DFT results

DFT-PBEsol gives Ga$_2$AlSb$_3$ (space group I$\bar{4}$m2) an elastic Debye temperature θ$_D$ of 263.2 K.
AM05 predicts that B2 TiRu has an elastic Debye temperature θ$_D$ of 505.9 K.
DFT (r2SCAN) predicts that TiAgGa2 (space group I-4m2) has an elastic Debye temperature θ$_D$ of 320.1 K.
DFT (LDA) predicts that TiSi2C3 (space group I-4m2) has an elastic Debye temperature θ$_D$ of 729.1 K.
DFT (r2SCAN) predicts that TaRhAl$_2$ (space group P4/mmm) has an elastic Debye temperature θ$_D$ of 394.2 K.
vdW-DF-C09 predicts that AlPSe$_4$ (space group I$\bar{4}$) has an elastic Debye temperature θ$_D$ of 227.9 K.
DFT-PBEsol gives AlB2-type molybdenum diboride (pressurized to 5 GPa) an elastic Debye temperature θ$_D$ of 781.8 K. Measurements on MoB2 (phase not stated) at ambient pressure find a Debye temperature of 534 K (calorimetric, low temperature, acoustic modes only convention, low-temperature heat capacity).
DFT-PBEsol predicts that CuTaW$_2$ (space group P4mm) has an elastic Debye temperature θ$_D$ of 340.1 K.
DFT (r2SCAN) predicts that BaAlSi (space group P$\bar{6}$m2) (keeping the BaAlGe lattice) has an elastic Debye temperature θ$_D$ of 344.7 K.
DFT-PBEsol gives breithauptite (NiSb) (space group P63/mmc) an elastic Debye temperature θ$_D$ of 328.6 K.
PET-OMAD-S (machine-learned potential) gives SnSi2Ge3 (space group Pmn21) an elastic Debye temperature θ$_D$ of 320.6 K.
DFT (LDA) predicts that ordered Cs$_{0.25}$Na$_{0.75}$I (space group Pm$\bar{3}$m) has an elastic Debye temperature θ$_D$ of 133.8 K.
DFT-PBEsol predicts that BeHgZnTe3 (space group P3m1) has an elastic Debye temperature θ$_D$ of 200.9 K.
DFT-PBEsol predicts that Mg3As2 (space group C2/m) has an elastic Debye temperature θ$_D$ of 326.4 K.
PW91 predicts that B2 RuGa has an elastic Debye temperature θ$_D$ of 409.3 K.
DFT-PBEsol gives WMoGeSi (space group P3m1) an elastic Debye temperature θ$_D$ of 436.8 K.
DFT-PBEsol predicts that BaCd3O4 (space group Pm-3m) has an elastic Debye temperature θ$_D$ of 310.4 K.
DFT-PBEsol predicts that β-HGaO$_2$ (space group Pmn2$_1$) has an elastic Debye temperature θ$_D$ of 724.8 K.
MACE-MPA-0 (machine-learned potential) gives Cd$_2$Zn$_2$SSe$_3$ (space group Pm) an elastic Debye temperature θ$_D$ of 218.8 K.
DFT-PBEsol gives aluminium monoiodide (space group P6$_3$/mmc) an elastic Debye temperature θ$_D$ of 144.4 K.
DFT-PBEsol gives CdZnSe2 (space group P-4m2) (-1% uniaxial strain along [001]) an elastic Debye temperature θ$_D$ of 219.7 K.
DFT-PBE gives NaCl-type lutetium monosulfide an elastic Debye temperature θ$_D$ of 279.6 K.
DFT-PBEsol gives B27 titanium monosilicide an elastic Debye temperature θ$_D$ of 664.7 K.
DFT-PBEsol gives CaTa2O6 (space group P-31m) an elastic Debye temperature θ$_D$ of 386.9 K.
DFT-PBEsol gives ScGaN2 (space group Cm) an elastic Debye temperature θ$_D$ of 519.4 K.
DFT-PBEsol predicts that NaInSe2 (space group R-3m) has an elastic Debye temperature θ$_D$ of 253.7 K.
AM05 predicts that HgZn$_2$S$_3$ (space group P3m1) has an elastic Debye temperature θ$_D$ of 260.7 K.
DFT-PBEsol predicts that AlAg$_3$ (space group Pm$\bar{3}$m) (remark: doubtful) has an elastic Debye temperature θ$_D$ of 256.8 K.
DFT-PBEsol gives HfMoCP (space group P3m1) an elastic Debye temperature θ$_D$ of 496.3 K.
DFT-PBEsol gives ordered In$_{0.5}$Al$_{0.5}$Sb (space group R3m) an elastic Debye temperature θ$_D$ of 230.9 K.
DFT (r2SCAN) gives Ag$_2$CuAl (space group P3m1) an elastic Debye temperature θ$_D$ of 279.8 K.
DFT-PBEsol predicts that YAu (space group Pm-3m) (on the lattice of YCu) has an elastic Debye temperature θ$_D$ of 228.2 K.